Calculated properties

Compound & Space group & Functional & Result \\
\hline
Ba2 Bi2 Nb3 O12 & I4/mmm, no. 139 & r2SCAN meta-GGA & energy of formation -2.6 eV per atom \\
Br3 Ca2 F1 & Pnma, no. 62 & vdW-DF3-opt2 & shear modulus 10.1 GPa; Young's modulus 25.7 GPa \\